DFT (LDA) predicts that C3H5As3O8 (Cmc21) has a unit cell volume (76 atoms) of 814.3 Å³ and a volume per atom of 10.71 Å³.
PET-OMAD-S (machine-learned potential) predicts that CdZnSeTe (R3m) has a unit cell volume (hexagonal axes, 12 atoms) of 337.2 Å³ and a volume per atom of 28.10 Å³.
DFT-r2SCAN gives the vanadium manganese silicide VMnSi4 (P6422) a unit cell volume (Z = 3) of 212.0 Å³.
SevenNet-l3i5 (machine-learned potential) gives the Y-Rh-In-Al compound Y3RhIn2Al3 (P-62m) a unit cell volume (9 atoms) of 197.4 Å³ and a volume per atom of 21.94 Å³.
SevenNet-0 (machine-learned potential) predicts that the Co-Pt-Cu compound Co2PtCu3 (Amm2) has a unit cell volume (Z = 2) of 150.2 Å³.
DFT-PBEsol predicts that the Ti-Nb-Cu compound TiNbCu (P4/nmm) has a unit cell volume (Z = 2) of 90.48 Å³ and a volume per atom of 15.08 Å³.
DFT-HSE06 gives Cu2Sn3Pb (Pn-3m) a unit cell volume of 278.4 Å³, a number of formula units Z of 2 and a volume per atom of 23.20 Å³.
DFT-r2SCAN predicts that the Pd-Au-In compound Pd4Au4In (I4/mmm) has a unit cell volume (Z = 2) of 297.4 Å³.
r2SCAN+rVV10 predicts that the In-Al-Bi compound InAlBi2 (I-42d) has a unit cell volume of 554.9 Å³, a number of formula units Z of 4 and a volume per atom of 34.68 Å³.
DFT-r2SCAN gives Ti2Co7 (Fmmm) (remark: doubtful) a unit cell volume of 431.4 Å³ and a number of atoms in the cell of 36.
PW91 gives the cesium potassium chloride CsKCl2 (P4/mmm) a unit cell volume of 155.2 Å³, a number of formula units Z of 1 and a volume per atom of 38.80 Å³.
DFT-PBE gives lead selenide (I4/mcm) a unit cell volume of 447.4 Å³ and a number of formula units Z of 8.
MACE-MPA-0 (machine-learned potential) predicts that epsilon-Ag3Sn has a unit cell volume (8 atoms) of 155.8 Å³.
GFN1-xTB (tight binding) gives ordered In0.25Ga0.75N (P3m1) a unit cell volume (16 atoms) of 222.4 Å³ and a volume per atom of 13.90 Å³.
revPBE predicts that LiMnF3 (P213) (remark: not the ground state) has a unit cell volume of 249.9 Å³ and a number of atoms in the cell of 20.
DFT-HSE06 predicts that Rb2AgBr3Cl (Amm2) has a unit cell volume of 530.4 Å³ and a number of formula units Z of 2.